Simulation summary

* MoAlB₄ [#191], -0.8% uniaxial strain along [1-100]: PET-OMat-S (machine-learned potential) lowest optical phonon at the zone centre (negative if imaginary) 147.7 cm⁻¹
* CuScSb₂S₅ [#36], S-site vacancy, site 4a at 0 0.15 0.43: r²SCAN+rVV10 with HSE06 band edges (remark: further charges may be stable) zero phonon line (hole capture at charge +1) 0.90 eV, relaxation energy (hole capture at charge +1) 0.62 eV, mean phonon energy (hole capture at charge +1) 18 meV, lower bound on the Huang Rhys factor (hole capture at charge +1) 34.2, classical barrier to nonradiative capture (hole capture at charge +1) 0.03 eV
* La₈O₈Te₃Se [#123]: r²SCAN formation energy -3.3 eV/atom
* Mg4VO5 [R-3m], temperature: 300, mass of: Mg, mass: 40.1: Boltzmann equation in r²SCAN+U, with Mg's mass set to 40.1 (remark: without scattering by spins) lattice thermal conductivity along b at 300 K by the Boltzmann equation in r2SCAN+U, with one element's mass changed 23.61 W/(m K), lattice thermal conductivity along c at 300 K by the Boltzmann equation in r2SCAN+U, with one element's mass changed 21.34 W/(m K)
* Lu₄O₅ [#12]: r²SCAN+rVV10 net magnetic moment 0.0 μB/atom
* Hf2TiAlC [P4/mmm]: r²SCAN formation energy -0.6 eV/atom
* Ta₂Ru₃Al [#123]: TM (remark: doubtful: it includes the strain energy of another functional's geometry) formation energy -0.5 eV/atom
* In₁₂Ga₆Bi [#2]: r²SCAN nearest neighbours (Ga–Ga) 2.57 Å, nearest neighbours (In–Ga) 2.79 Å, nearest neighbours (In–Bi) 3.14 Å
* AgAuF₆ [#148]: r²SCAN shifted to the HSE06 gap theoretical onset above band gap 0.35 eV, onset of direct absorption at 10 per μm 1.73 eV, direct absorption at 589 nm 71 per μm, efficiency of an ideal solar cell 0.5 μm thick by direct absorption 21.2 %
* HfZr₂Sb₃ [#63]: r²SCAN net spin moment (with spin-orbit coupling) 0.36 μB per formula unit
* DyCrTeO₆ [#163]: HSE06, on the structure from r²SCAN+U electronic permittivity in HSE06 3.81
* RbNa₂MoF₆ [#58]: r²SCAN+U magnetisation 0.22 T